First-principles data

Calculations on Co$_2$TiSi (100) [No. 225] (terminated by a half-occupied layer of Co over TiSi) with DFT (r2SCAN) yield a displacement of surface cobalt atoms away from the middle of the slab of -0.20 Å.
With r2SCAN+rVV10, we obtain for NaUCl$_6$ [No. 163] an energy barrier for interlayer sliding of 1.09 meV Å⁻² and a sliding energy barrier (higher value if there are two interlayer gaps) of 1.09 meV Å⁻².
With optB88-vdW, we obtain for an In-for-Se substitution (In$_{Se}$) (site 2 of 3) in HfSe$_3$ [No. 11] (1 in 24) (remark: doubtful: it includes the strain energy of another functional's geometry) an energy of substitution of 0.05 eV.
Calculations on CoNi$_3$Cu$_2$ [No. 156] with EAM (force field) yield an incompressibility of 151 GPa.
With r2SCAN+rVV10 with HSE06 band edges, we obtain for Ag on In's site in Ag2InAlSe4 [I-4] (remark: further charges may be stable) a (2-/-) defect level above the top of the valence band of 1.19 eV and a (2-/-) defect level below the bottom of the conduction band of 0.42 eV.
With LDA (VWN), we obtain for PdSe$_2$ [No. 194] a DOS within ~0.2 eV of E$_F$ of 0.544 states/eV per atom.
With r2SCAN+U, we obtain for Cr$_3$(P$_2$O$_7$)$_2$ [No. 2] a pressure derivative of the band gap of -29.5 meV/GPa, a calculated dE_g/d ln V of 2.48 eV, a calculated direct band gap deformation potential ∂E$_g$,dir/∂ln V of 7.18 eV, a fractional change in magnetic moment per fractional change in volume of 0.10 and a bulk modulus −V(∂P/∂V) of 84.0 GPa.
Calculations on Sr$_2$MgAu [No. 38] with DFT (r2SCAN) yield a g(E$_F$) of 0.67 per eV per atom.
With DFT (r2SCAN), we obtain for Nb$_2$Ni$_2$Zn [No. 127] an interband ε$_2$ at 3 eV of 20 and an interband ε$_2$ at 5 eV of 10.
Calculations on Ti$_2$AlN [No. 194] with r2SCAN-L yield a cell volume per atom of 13.0 Å3/atom.
Calculations on AuSiF6 [P-1] with DFT (r2SCAN) yield a magnetization M of 0.00 μB/atom.
Calculations on Yb on Ga2AsSb(001) with r2SCAN with HSE06 band edges (remark: this method failed a lab check: a barrier's change between two contacts on one III–V crystal; this method failed a lab check: a barrier's change between two nitrides or other such compounds on Si or Ge) yield an electron injection barrier of -0.14 eV and a hole injection barrier of 0.55 eV.
With r2SCAN+rVV10, we obtain for Cs2AuHgCl [P4/nmm] a hole eff. mass (ab plane) of 0.13 m₀.
Calculations on IrPd3 [I4/mmm] with DFT (r2SCAN) yield a real part ε$_1$ of the complex permittivity for 633 nm light of -26 and an absorptive part ε$_2$ of the complex permittivity for 633 nm light of 28.
With DFT (r2SCAN), we obtain for Ag$_2$Pt$_3$O$_8$ [No. 12] a μ_0M_s of 0.14 T and a degree of spin polarisation at the Fermi energy of -41 %.
With r2SCAN+SOC, we obtain for BiTe [P-3m1] (remark: The undoped crystal's own electrons and holes change the coefficient by 10 μV/K or more up to 10²⁰ per cm³ at 300 K, up to 10²⁰ at 600 K and up to 10²⁰ at 900 K, and the second set's often at heavier doping and lower temperature too. Those values, of which some even have their sign reversed, hang on the overlap, and on giving electrons and holes the same relaxation time. r2SCAN can close a real gap. HSE06 gives these bands no gap) an a-axis electrical conductivity per relaxation time σ/τ of the undoped material at 300 K of 9.0 ×10¹⁸ per Ω m s, an a-axis electrical conductivity per relaxation time σ/τ of the undoped material at 600 K of 14 ×10¹⁸ per Ω m s and an a-axis electrical conductivity per relaxation time σ/τ of the undoped material at 900 K of 19 ×10¹⁸ per Ω m s.